Computed values

Hg2TeS in Fmmm by DFT (PBEsol) => volume of the unit cell 804.8 Å³, number of formula units Z 8
InB3NP3 in Pm by PET-OMat-S (machine-learned potential) => unit-cell volume (Z = 1) 109.8 Å³
ordered K0.5Na0.5AsTeO6 in P2 by r2SCAN+rVV10 => cell volume V 241.7 Å³, number of atoms in the cell 18, volume per atom 13.43 Å³
HfSnSi2O8 in Pm by DFT (PBEsol) => cell volume V (Z = 1) 120.2 Å³